Calculated properties

K₅TcO₄Cl₂ (space group Amm2) was studied in r2SCAN, where its electron DOS effective mass equals 4.0 m0, its effective density of states for electrons at T = 300 K equals 2e+20 per cm³, its E(next same-spin CB) − E(lowest CB) equals 0.02 eV, its valence-band density-of-states effective mass equals 16 m0, its effective density of states in the valence band at 300 K equals 1.7e+21 per cm³ and its energy separation to the next valence band of the same spin equals 0.12 eV.
Within r²SCAN+rVV10, Na₂ScCl₅ (space group Cmcm) is found to have an electron DOS effective mass of 4.9 m0, an effective density of states for electrons at T = 300 K of 2.7e+20 per cm³, a spacing of the two lowest CBs of 0.00 eV, a valence-band hole effective mass of 2.9 m0, a valence-band density-of-states effective mass of 3.5 m0 and an effective density of states in the valence band at 300 K of 1.7e+20 per cm³.
Within r²SCAN+rVV10, Cu3PdBr8 (space group C2/m) is found to have an electron DOS effective mass of 12 m0, an effective density of states for electrons at T = 300 K of 1.1e+21 per cm³, an E(next same-spin CB) − E(lowest CB) of 0.13 eV, a valence-band hole effective mass of 3.1 m0, a valence-band density-of-states effective mass of 3.2 m0 and an effective density of states in the valence band at 300 K of 1.4e+20 per cm³.
Within r²SCAN+U, FeV₅O₁₂ (space group P1) is found to have an electron DOS effective mass of 4.8 m0, an effective density of states for electrons at T = 300 K of 2.6e+20 per cm³, an E(next same-spin CB) − E(lowest CB) of 0.08 eV, an absolute energy difference between the majority- and minority-spin conduction band edges of 0.32 eV, a valence-band hole effective mass of 2.5 m0 and a valence-band density-of-states effective mass of 1.7 m0.
C₈H₁₁N₄NaO₈ (space group P-1) was studied in r²SCAN+rVV10, where its electron DOS effective mass equals 9.9 m0, its effective density of states for electrons at T = 300 K equals 7.8e+20 per cm³, its spacing of the two lowest CBs equals 0.11 eV, its valence-band hole effective mass equals 21 m0, its valence-band density-of-states effective mass equals 12 m0 and its effective density of states in the valence band at 300 K equals 1e+21 per cm³.
Within r2SCAN, LiC4PN4F2 (space group Pbcm) is found to have an electron DOS effective mass of 3.5 m0, an effective density of states for electrons at T = 300 K of 1.6e+20 per cm³, a spacing of the two lowest CBs of 0.00 eV, a valence-band hole effective mass of 15 m0, a valence-band density-of-states effective mass of 16 m0 and an effective density of states in the valence band at 300 K of 1.6e+21 per cm³.
Within r²SCAN+rVV10, CsHoSnCl₆ (space group P312) is found to have an electron DOS effective mass of 3.3 m0, an effective density of states for electrons at T = 300 K of 1.5e+20 per cm³, a spacing of the two lowest CBs of 0.09 eV, a valence-band hole effective mass of 9.4 m0, a valence-band density-of-states effective mass of 10 m0 and an effective density of states in the valence band at 300 K of 8.1e+20 per cm³.
Within r2SCAN, Li2CdSiO4 (space group Pnma) is found to have an electron DOS effective mass of 0.44 m0, an effective density of states for electrons at T = 300 K of 7.4e+18 per cm³, a spacing of the two lowest CBs of 1.18 eV, a valence-band hole effective mass of 4.1 m0, a valence-band density-of-states effective mass of 11 m0 and an effective density of states in the valence band at 300 K of 9.5e+20 per cm³.
Within r2SCAN, ordered Cd₀.₅Zn₀.₅O (space group P2₁) is found to have an electron DOS effective mass of 0.12 m0, an effective density of states for electrons at T = 300 K of 1e+18 per cm³, a spacing of the two lowest CBs of 4.63 eV, a valence-band hole effective mass of 1.7 m0, a valence-band density-of-states effective mass of 4.0 m0 and an effective density of states in the valence band at 300 K of 2e+20 per cm³.
Within r²SCAN+U, V₃O₂(BO₃) (space group P2₁2₁2) is found to have an electron DOS effective mass of 3.0 m0, an effective density of states for electrons at T = 300 K of 1.3e+20 per cm³, an E(next same-spin CB) − E(lowest CB) of 0.00 eV, a valence-band density-of-states effective mass of 26 m0, an effective density of states in the valence band at 300 K of 3.3e+21 per cm³ and an energy separation to the next valence band of the same spin of 0.00 eV.
ordered SrTe₀.₂Se₀.₈ (space group I4/m) was studied in r²SCAN+rVV10, where its electron DOS effective mass equals 0.87 m0, its effective density of states for electrons at T = 300 K equals 2e+19 per cm³, its spacing of the two lowest CBs equals 0.55 eV, its valence-band hole effective mass equals 0.80 m0, its valence-band density-of-states effective mass equals 1.6 m0 and its effective density of states in the valence band at 300 K equals 4.9e+19 per cm³.
ordered SrTe₀.₅S₀.₅ (space group P4/mmm) was studied in r²SCAN+rVV10, where its electron DOS effective mass equals 0.49 m0, its effective density of states for electrons at T = 300 K equals 8.6e+18 per cm³, its spacing of the two lowest CBs equals 0.00 eV, its valence-band hole effective mass equals 0.67 m0, its valence-band density-of-states effective mass equals 1.1 m0 and its effective density of states in the valence band at 300 K equals 3e+19 per cm³.
NaMnP₂O₇ (space group P2₁) was studied in r²SCAN+U, where its electron DOS effective mass equals 7.4 m0, its effective density of states for electrons at T = 300 K equals 5.1e+20 per cm³, its E(next same-spin CB) − E(lowest CB) equals 0.00 eV, its absolute energy difference between the majority- and minority-spin conduction band edges equals 2.18 eV, its valence-band hole effective mass equals 3.6 m0 and its valence-band density-of-states effective mass equals 3.9 m0.
Within r²SCAN+U, Ce3CCl5 (space group C2/c) is found to have an electron DOS effective mass of 14 m0, an effective density of states for electrons at T = 300 K of 1.4e+21 per cm³, an E(next same-spin CB) − E(lowest CB) of 0.00 eV, an absolute energy difference between the majority- and minority-spin conduction band edges of 0.53 eV, a valence-band density-of-states effective mass of 18 m0 and an effective density of states in the valence band at 300 K of 1.9e+21 per cm³.
NaPdPS₄ (space group I4/mcm) was studied in r2SCAN, where its electron DOS effective mass equals 1.4 m0, its effective density of states for electrons at T = 300 K equals 4.1e+19 per cm³, its spacing of the two lowest CBs equals 0.27 eV, its valence-band hole effective mass equals 1.6 m0, its valence-band density-of-states effective mass equals 1.6 m0 and its effective density of states in the valence band at 300 K equals 5.1e+19 per cm³.
ZnZrCl₆ (space group P-31c) was studied in r²SCAN+rVV10, where its electron DOS effective mass equals 3.7 m0, its effective density of states for electrons at T = 300 K equals 1.8e+20 per cm³, its spacing of the two lowest CBs equals 0.00 eV, its valence-band hole effective mass equals 5.6 m0, its valence-band density-of-states effective mass equals 14 m0 and its effective density of states in the valence band at 300 K equals 1.3e+21 per cm³.
LiFeSe4O10 (space group Pnc2) was studied in r²SCAN+U, where its electron DOS effective mass equals 20 m0, its effective density of states for electrons at T = 300 K equals 2.3e+21 per cm³, its E(next same-spin CB) − E(lowest CB) equals 0.00 eV, its valence-band hole effective mass equals 1.4 m0, its valence-band density-of-states effective mass equals 1.9 m0 and its effective density of states in the valence band at 300 K equals 6.7e+19 per cm³.
Within r2SCAN, Sr₃CaNp₂N₆ (space group C2/m) is found to have an electron DOS effective mass of 0.83 m0, an effective density of states for electrons at T = 300 K of 1.9e+19 per cm³, an E(next same-spin CB) − E(lowest CB) of 0.21 eV, a valence-band hole effective mass of 15 m0, a valence-band density-of-states effective mass of 8.6 m0 and an effective density of states in the valence band at 300 K of 6.3e+20 per cm³.
C₁₈H₆F₁₈N₂ (space group P-1) was studied in r²SCAN+rVV10, where its electron DOS effective mass equals 5.0 m0, its effective density of states for electrons at T = 300 K equals 2.8e+20 per cm³, its spacing of the two lowest CBs equals 0.35 eV, its valence-band hole effective mass equals 5.6 m0, its valence-band density-of-states effective mass equals 5.5 m0 and its effective density of states in the valence band at 300 K equals 3.3e+20 per cm³.
Within r²SCAN+rVV10, K5AgO2Cl2 (space group Cmmm) is found to have an electron DOS effective mass of 0.60 m0, an effective density of states for electrons at T = 300 K of 1.2e+19 per cm³, a spacing of the two lowest CBs of 1.48 eV, a valence-band hole effective mass of 2.8 m0, a valence-band density-of-states effective mass of 7.0 m0 and an effective density of states in the valence band at 300 K of 4.7e+20 per cm³.
In₂TeS₄ (space group I4/m) was studied in r²SCAN+rVV10, where its electron DOS effective mass equals 0.79 m0, its effective density of states for electrons at T = 300 K equals 1.8e+19 per cm³, its spacing of the two lowest CBs equals 0.93 eV, its valence-band hole effective mass equals 2.4 m0, its valence-band density-of-states effective mass equals 6.5 m0 and its effective density of states in the valence band at 300 K equals 4.1e+20 per cm³.
Within r²SCAN+rVV10, Na₃Ca₂PaTe₆ (space group C2/m) is found to have an electron DOS effective mass of 24 m0, an effective density of states for electrons at T = 300 K of 2.9e+21 per cm³, a spacing of the two lowest CBs of 0.11 eV, a valence-band hole effective mass of 1.5 m0, a valence-band density-of-states effective mass of 4.0 m0 and an effective density of states in the valence band at 300 K of 2e+20 per cm³.
Within r²SCAN+rVV10, C₁₂H₂₀ClN₅ (space group P-1) is found to have an electron DOS effective mass of 13 m0, an effective density of states for electrons at T = 300 K of 1.2e+21 per cm³, a spacing of the two lowest CBs of 0.09 eV, a valence-band hole effective mass of 13 m0, a valence-band density-of-states effective mass of 11 m0 and an effective density of states in the valence band at 300 K of 8.8e+20 per cm³.
Within r²SCAN+rVV10, C₁₀H₁₀Br₂N₂O₃ (space group P-1) is found to have an electron DOS effective mass of 6.7 m0, an effective density of states for electrons at T = 300 K of 4.4e+20 per cm³, a spacing of the two lowest CBs of 0.14 eV, a valence-band hole effective mass of 3.4 m0, a valence-band density-of-states effective mass of 4.3 m0 and an effective density of states in the valence band at 300 K of 2.2e+20 per cm³.